{"compound": "GaGe2Na5(100)", "space_group": "P21/m, no. 11", "system": "11.1 Å slab", "method": "DFT-HSE06", "remark": "doubtful: the gap is so narrow that the bands may be crossed or inverted", "computed smallest direct gap [eV]": 0.666}
{"compound": "HfPtCuZn", "space_group": "F-43m", "method": "DFT-r2SCAN", "real part ε1 of the complex permittivity for 633 nm light": -6.1, "ε2 at 633 nm": 9.4}
{"compound": "YZnSn", "space_group": "P63/mmc", "method": "AM05", "computed band gap Eg [eV]": 0.00}
{"compound": "CuF12Pt2", "space_group": "P-1, no. 2", "method": "r2SCAN+U+rVV10", "V/N [Å³/atom]": 12.2}
{"compound": "AsGeRb", "space_group": "P3m1, no. 156", "method": "PBEsol+D3", "bulk modulus B [GPa]": 36}
{"compound": "C2CoN2S2", "space_group": "C2/m, no. 12", "method": "r2SCAN+rVV10", "Co-site Vzz [×10²¹ V/m²]": -12.5, "Co-site field-gradient asymmetry parameter": 0.96, "magnitude of the Co quadrupole coupling constant [MHz]": 127, "highest nuclear quadrupole resonance frequency of cobalt [MHz]": 24.5, "C-site Vzz [×10²¹ V/m²]": -3.03, "C-site field-gradient asymmetry parameter": 0.11}
{"compound": "BaNiO8Se2", "space_group": "R-3, no. 148", "method": "r2SCAN+U", "single-axis rms displacement u_rms (Ba, 0 K) [Å]": 0.041, "single-axis rms displacement u_rms (Ni, 0 K) [Å]": 0.041, "single-axis rms displacement u_rms (Se, 0 K) [Å]": 0.036, "single-axis rms displacement u_rms (O, 0 K) [Å]": 0.062}
{"compound": "InMgPdSc", "space_group": "F-43m, no. 216", "method": "DFT-r2SCAN", "g(EF) [per eV per atom]": 0.30}
{"compound": "CuPdS2(100)", "space_group": "C2/m, no. 12", "method": "DFT-r2SCAN", "γ_surf [J/m^2]": 0.35}
{"compound": "Y2AgCuO4", "space_group": "P-6m2", "method": "DFT-r2SCAN", "remark": "signs depend on the cell's orientation", "piezoelectric matrix element d22 (strain-charge form) [pC/N]": 0.2}
{"compound": "CrGaMn2", "space_group": "Fm-3m, no. 225", "method": "SOGGA", "remark": "doubtful", "net magnetic moment μ [μB per atom]": 0.26}
{"compound": "C12H13NO2", "space_group": "P21, no. 4", "method": "r2SCAN+rVV10", "elastic modulus c44 [GPa]": 5.5, "elastic modulus c55 [GPa]": 6.5, "elastic modulus c66 [GPa]": 6.5, "elastic modulus c15 [GPa]": -0.3, "elastic modulus c25 [GPa]": -0.9, "elastic modulus c35 [GPa]": -1.0}
{"compound": "CaSSeSr", "space_group": "R3m, no. 160", "method": "B1WC", "computed smallest direct gap [eV]": 3.805}
{"compound": "Cd2GaNaSSe3", "space_group": "Cm, no. 8", "method": "DFT-r2SCAN", "lattice constant a [Å]": 8.920, "length of lattice vector b [Å]": 8.835, "c-axis lattice parameter [Å]": 6.982, "density ρ [g cm⁻³]": 4.537, "mean nearest-neighbour (NN) spacing [Å]": 2.454, "conventional unit cell angle β [degrees]": 128.7}
{"compound": "AcF2O4Tc", "space_group": "P1, no. 1", "method": "DFT-r2SCAN", "computed minimum direct band gap [eV]": 3.86}
{"compound": "BaCoEr2O5", "space_group": "Immm, no. 71", "method": "r2SCAN+U", "E_form [eV atom⁻¹]": -3.19}